[CHGNet 0.3.0 (machine-learned potential)] Cs₂PtAuF₆ (cesium platinum gold fluoride) (Fm3̄m, #225): volume of the conventional unit cell = 788.9 Å³, number of atoms in the cell = 40
[r2SCAN+U] MgFeCr₄O₈ (magnesium iron chromium oxide) (F4̄3m, #216): volume of the conventional unit cell (56 atoms) = 586.9 Å³
[r2SCAN+U] RuV₂O₅ (ruthenium vanadium oxide) (P1̄, #2): volume of the conventional unit cell (Z = 2) = 165.6 Å³
[PBEsol] LaHS₂ (P2₁/m, #11): volume of the conventional unit cell (8 atoms) = 170.9 Å³
[MACE-MPA-0 (machine-learned potential)] Gd₂B₃C₂ (Cmmm, #65): volume of the conventional unit cell (Z = 2) = 176.1 Å³, volume per atom = 12.58 Å³
[LDA] SrInSiH (P3m1, #156): volume of the conventional unit cell = 80.40 Å³, number of atoms in the cell = 4
[PBE] SrMgCuBi₂ intermetallic (P3m1, #156): volume of the conventional unit cell (5 atoms) = 150.1 Å³, volume per atom = 30.02 Å³
[PBE] LuGaO₃ (lutetium gallium oxide) (P6₃/mmc, #194): volume of the conventional unit cell (Z = 2) = 123.8 Å³